Ti5Ta2Nb in Fmm2 by r2SCAN → volume of the conventional unit cell (32 atoms) 560.3 Å³
Ag2SnTiTe4 in Fmm2 by r2SCAN → volume of the conventional unit cell 1073 Å³, number of atoms in the cell 32
TiPd2Al in P63/mmc by PET-OMAD-S (machine-learned potential) → volume of the conventional unit cell 124.4 Å³, number of atoms in the cell 8, volume per atom 15.55 Å³
Ca3La(BO3)3 in Ama2 by PBEsol → volume of the conventional unit cell (64 atoms) 806.4 Å³, volume per atom 12.60 Å³
Li2CaSe2 in P-3m1 by PBEsol+D3(BJ) → volume of the conventional unit cell (Z = 1) 98.85 Å³, volume per atom 19.77 Å³
Y2Se2Te in Immm by PBEsol → volume of the conventional unit cell 308.6 Å³, number of formula units Z 2, volume per atom 30.86 Å³
SrCa5O6 in P-3m1 by r2SCAN → volume of the conventional unit cell 171.6 Å³, number of atoms in the cell 12
TaNbC2 in P4/mmm by RPBE → volume of the conventional unit cell 45.55 Å³, number of atoms in the cell 4
K2FeGeTe4 in I-42m by r2SCAN → volume of the conventional unit cell (16 atoms) 525.8 Å³, volume per atom 32.86 Å³
ZnAl4ON4 in R3m by r2SCAN → volume of the conventional unit cell (hexagonal axes) 319.2 Å³, number of atoms in the cell 30
Mg2LaTaO6 in R3 by r2SCAN → volume of the conventional unit cell (hexagonal axes) 359.4 Å³, number of atoms in the cell 30
MoCo2IrSi5 in Cm by PBEsol → volume of the conventional unit cell (18 atoms) 250.1 Å³
CsAcF4 in P4/mmm by r2SCAN → volume of the conventional unit cell 126.7 Å³, number of formula units Z 1
Y2Ni2Hg in Immm by r2SCAN → volume of the conventional unit cell 195.3 Å³, number of formula units Z 2
SrRh2P2 in I4/mmm by r2SCAN+rVV10 → volume of the conventional unit cell 182.6 Å³, number of atoms in the cell 10, volume per atom 18.26 Å³
CoNiAl in P3m1 by EAM (force field) (remark: doubtful: it relaxed to a cell whose proportions differ from the given one's by over 8%) → volume of the conventional unit cell 37.81 Å³, number of formula units Z 1
CaAgYZn in P4mm by LDA → volume of the conventional unit cell (Z = 1) 88.53 Å³
Ti2Ni in I4/mmm by PBEsol → volume of the conventional unit cell (Z = 2) 84.70 Å³
RbIr2O6 in Fd-3m by PBE → volume of the conventional unit cell 1053 Å³, number of atoms in the cell 72
Zr4NiSn in P4/mcc by r2SCAN → volume of the conventional unit cell (Z = 2) 250.6 Å³
TaRu3C in Pm-3m by r2SCAN → volume of the conventional unit cell (5 atoms) 65.25 Å³, volume per atom 13.05 Å³
Sr2AsF in Pmmn by r2SCAN → volume of the conventional unit cell 228.4 Å³, number of atoms in the cell 8, volume per atom 28.55 Å³
AlOCl in Pmmn by r2SCAN0 → volume of the conventional unit cell (6 atoms) 90.96 Å³
In2VAsSe6 in Imma by r2SCAN+rVV10 → volume of the conventional unit cell 2026 Å³, number of formula units Z 8
Ti3VGe4Si4 in Imm2 by PBE → volume of the conventional unit cell 359.3 Å³, number of atoms in the cell 24
rock-salt HfN in Fm-3m by BLYP → volume of the conventional unit cell 96.75 Å³, number of atoms in the cell 8, volume per atom 12.09 Å³
GaSe in P-6m2 by LDA → volume of the conventional unit cell (8 atoms) 188.1 Å³
RbMnThS4 in P-1 by r2SCAN+rVV10 → volume of the conventional unit cell 362.6 Å³, number of atoms in the cell 14
fluorite-type AuGa2 by MACE-MPA-0 (machine-learned potential) → volume of the conventional unit cell (Z = 4) 238.9 Å³, volume per atom 19.91 Å³
Pt5Ge in P-1 by r2SCAN → volume of the conventional unit cell (6 atoms) 92.15 Å³
MnRhO4 in I41md by r2SCAN+U → volume of the conventional unit cell 236.6 Å³, number of atoms in the cell 24, volume per atom 9.860 Å³
GaAlAs2 in P3m1 by PBEsol → volume of the conventional unit cell 91.96 Å³, number of atoms in the cell 4